Simulation summary

Task: estimate the r2SCAN meta-GGA result for tetragonal La₂MgAg₄Al₃ [P-4m2, No. 115].
Answer: lanthanum 5d occupation number per atom 2.2, occupied La 5d band centre relative to E_F -1.82 eV, lanthanum 4f occupation number per atom 0.1, occupied La 4f band centre relative to E_F -1.50 eV, silver 4d occupation number per atom 9.7 and occupied Ag 4d band centre relative to E_F -5.38 eV

Q: What does r2SCAN+rVV10 give for orthorhombic In₂TeS₅ [Pnma, No. 62]?
A: The formation energy is -0.4 eV atom⁻¹.

Q: What does r2SCAN+rVV10 give for Si₀.₇₃Al₀.₂₇O₀.₈₇₅N₀.₆₆ glass (remark: a learned potential made the glass; this method failed its lab check; its conductivities tend to be low)?
A: The Allen–Feldman thermal conductivity κ_AF at T = 100 K is 0.483 W/mK, the Allen–Feldman thermal conductivity κ_AF at T = 150 K is 0.753 W/mK, the Allen–Feldman thermal conductivity κ_AF at T = 200 K is 0.955 W/mK, the Allen–Feldman thermal conductivity κ_AF at T = 250 K is 1.11 W/mK, the Allen–Feldman thermal conductivity κ_AF at T = 400 K is 1.37 W/mK and the Allen–Feldman thermal conductivity κ_AF at T = 500 K is 1.47 W/mK.

Q: What does r2SCAN meta-GGA give for tetragonal NbFe₂Ir [P4/mmm, No. 123]?
A: The reflection dip wavelength λ_dip is 420 nm and the dip reflectance is 57 %.

Q: What does r2SCAN meta-GGA give for hexagonal LaSiO₃F [P-62c, No. 190] (at 300 K)?
A: The percentage ratio of third-order to harmonic forces under classical thermal sampling is 14, the percentage contribution of four-phonon processes to the scattering of heat-carrying phonons is 10 and the percent of lattice heat conduction due to interband phonon tunneling is 20.

Q: What does r2SCAN meta-GGA give for ullmannite-type BiIrS (remark: signs depend on the cell's orientation)?
A: The electronic contribution to the Pockels coefficient r41 is 1.05 pm/V.

Task: estimate the r2SCAN meta-GGA result for tetragonal CaAu₂Ga₂ [I4/mmm, No. 139].
Answer: reflectance at a wavelength of 450 nm 65 %, reflectance at a wavelength of 550 nm 74 %, reflectance at a wavelength of 633 nm 75 % and reflectance at a wavelength of 650 nm 74 %

Q: What does r2SCAN+U give for NiFeGaO4 [Imma]?
A: The formation energy is -1.8 eV atom⁻¹.